1. scheelite-type CaMoO4 (I41/a): r2SCAN meta-GGA volume of the unit cell (Z = 4) 310.8 Å³, volume per atom 12.95 Å³
2. cubic bismuth (Bi) (Im-3m, cubic): GGA-PBE volume of the unit cell (2 atoms) 63.07 Å³
3. monoclinic AgAuSnO2 (silver gold tin oxide) (C2/c, monoclinic): r2SCAN meta-GGA volume of the unit cell 338.3 Å³, number of formula units Z 4
4. triclinic C11H20PPd (P-1, triclinic): r2SCAN+rVV10 volume of the unit cell (Z = 2) 557.0 Å³
5. rhombohedral Ti2Zr2CaSr2BaO12 (R3m, rhombohedral): r2SCAN meta-GGA volume of the unit cell (hexagonal axes) 797.4 Å³, number of formula units Z 3
6. tetragonal HfV3N4 (hafnium vanadium nitride) (I4/mmm, tetragonal): MACE-MPA-0 (machine-learned potential) volume of the unit cell (Z = 2) 152.7 Å³
7. hexagonal Ti5Si3N (P63/mcm, hexagonal): r2SCAN meta-GGA volume of the unit cell 244.4 Å³, number of atoms in the cell 18
8. tetragonal Pt6CuSb (platinum copper antimonide) (I4/mmm, tetragonal): r2SCAN+SOC volume of the unit cell (16 atoms) 247.7 Å³
9. Ge2SSe2Te (P3m1): rVV10 volume of the unit cell 145.6 Å³, number of atoms in the cell 6
10. trigonal AlGa7Te3Se5 (P3m1, trigonal): HSE06+D3 volume of the unit cell (16 atoms) 435.6 Å³
11. monoclinic BiBa2SbO6: vdW-DF2 volume of the unit cell (Z = 2) 340.1 Å³
12. orthorhombic Ba2CaZn11 intermetallic (Immm, orthorhombic): GGA-PBEsol volume of the unit cell 587.5 Å³, number of formula units Z 2
13. trigonal Nb2W2CN (P3m1, trigonal): GGA-PBEsol volume of the unit cell (Z = 1) 77.48 Å³
14. Ge3SbTe2 (R3m): r2SCAN+D4 volume of the unit cell (hexagonal axes, 36 atoms) 1009 Å³, volume per atom 28.04 Å³
15. monoclinic Zr4Co2In4Sb (zirconium cobalt indium antimonide) (P2/m, monoclinic): r2SCAN meta-GGA volume of the unit cell 224.6 Å³, number of atoms in the cell 11, volume per atom 20.42 Å³
16. ZrTi2Ru3 (Cmmm): r2SCAN meta-GGA volume of the unit cell 184.9 Å³, number of atoms in the cell 12, volume per atom 15.41 Å³